Simulation summary

compound; space group; case; functional; Tr(κph)/3 at T = 300 K from the phonon Boltzmann equation at the r2SCAN level, with one atomic species assigned a different mass [W m-1 K-1]; maximum directional κL at 300 K from the r2SCAN phonon Boltzmann transport equation with one element's mass modified [W m-1 K-1]; r2SCAN BTE phonon thermal conductivity κph in the direction of poorest heat conduction at 300 K, with one element assigned a different mass [W m-1 K-1]; lattice thermal conductivity anisotropy κ_max/κ_min at 300 K with one element's mass changed (BTE, r2SCAN); direction-averaged κL at 300 K without isotope scattering (r2SCAN phonon BTE, modified atomic mass for one element) [W m-1 K-1]; mean relative phonon linewidth at 300 K (BTE, r2SCAN, one element's mass changed) [%]
Cu₂Ga₂TeSe₃; C2; temperature: 300, mass of: Se, mass: 127.6; Boltzmann equation in r2SCAN, with Se's mass set to 127.6; 8.30; 8.73; 7.89; 1.11; 8.46; 1.40
Cd4TeSe3; R3m; temperature: 300, grain: 20, mass of: Cd, mass: 65.4; Boltzmann equation in r2SCAN+rVV10, with Cd's mass set to 65.4; 3.94; 4.17; 3.50; 1.19; 4.00; 2.30